1. ScNbIr₂Sb₂ (Pmn2₁, no. 31): r²SCAN with spin–orbit coupling (remark: The undoped crystal's own electrons and holes change the coefficient by 10 μV/K or more up to 10¹⁸ per cm³ at 600 K and up to 10¹⁹ at 900 K, and the second set's often at heavier doping and lower temperature too. Those values, of which some even have their sign reversed, hang on the gap, and on giving electrons and holes the same relaxation time. HSE06 gives these bands a gap of 0.94 eV) intrinsic c-axis conductivity per unit relaxation time (σ_c/τ) at T = 300 K 6.8e-05 ×10¹⁸ per Ω m s, intrinsic c-axis conductivity per unit relaxation time (σ_c/τ) at T = 600 K 0.037 ×10¹⁸ per Ω m s, intrinsic c-axis conductivity per unit relaxation time (σ_c/τ) at T = 900 K 0.38 ×10¹⁸ per Ω m s